First-principles data

- trigonal ordered MgTe0.5Se0.5 (P3m1), CB electrons: r²SCAN + spin-orbit coupling Seebeck coefficient at 900 K (doping 1e+18 per cm³) -450 μV/K, Seebeck coefficient at 900 K (doping 1e+19 per cm³) -257 μV/K, Seebeck coefficient at 900 K (doping 1e+20 per cm³) -98 μV/K
- C13H9Cl2N5O2S (P-1): r²SCAN+rVV10 field gradient Vzz (S) 4.15 ×10²¹ V/m², field gradient's asymmetry (S) 0.43, quadrupole coupling size (S) 6.97 MHz, highest NQR line (S) 3.59 MHz
- monoclinic C6H5CuN4O2S (P21/c): r²SCAN+rVV10 shifted to the HSE06 gap refractive index at long wavelengths 2.01, electronic permittivity 4.06, refractive index at 589 nm 2.17, birefringence at long wavelengths 0.634, birefringence at 589 nm 0.754, onset of direct absorption at 1 per μm 2.32 eV
- rhombohedral Mg3NiO4 (R-3m): DFT-r2SCAN bulk modulus 178 GPa